DFT results

AlB2-type VB$_2$, point defect Al$_\text{B}$, 1-in-16 replacement by r2SCAN meta-GGA -> DOS within ~0.4 eV of E$_F$ 0.384 states/eV per atom
LiCaZrAu in F$\bar{4}$3m, #216 by GGA-PBEsol -> polycrystalline longitudinal elastic wave velocity v$_l$ 4.059 km/s, polycrystalline shear wave velocity 2.160 km/s, Debye temperature (elastic) 261.6 K